Calculated properties

With PBEsol, we obtain for tetragonal P4SnTl2Zn (I-42m) a lowest optical phonon at the zone centre (negative if imaginary) of 50.78 cm⁻¹.

Calculations on monoclinic S2SnZn (C2/m) with PBEsol yield a lowest optical phonon at the zone centre (negative if imaginary) of -114.7 cm⁻¹.

Calculations on rhombohedral ordered AlP0.5Sb0.5 (R3m) (under uniaxial strain of +1.5% in the [0001] direction) with MACE-MPA-0 (machine-learned potential) yield a lowest optical phonon at the zone centre (negative if imaginary) of 48.41 cm⁻¹.

Calculations on XA-type CoFe2Si with PBEsol yield a lowest optical phonon at the zone centre (negative if imaginary) of 268.2 cm⁻¹.

Calculations on tetragonal ordered In0.5Al0.5As0.25Sb0.75 (P-4m2) (using the In2Al2PSb3 cell parameters) with GAM yield a lowest optical phonon at the zone centre (negative if imaginary) of 45.28 cm⁻¹.

With PET-OMat-S (machine-learned potential), we obtain for cubic AgMgNiSc (F-43m) a lowest optical phonon at the zone centre (negative if imaginary) of 84.26 cm⁻¹.

With HSE03, we obtain for In6Al2O (Fm-3m) (on the lattice of Sc6Al2O) a lowest optical phonon at the zone centre (negative if imaginary) of -51.13 cm⁻¹.

With r2SCAN, we obtain for AgBiOTe (P4/nmm) a lowest optical phonon at the zone centre (negative if imaginary) of 10.86 cm⁻¹.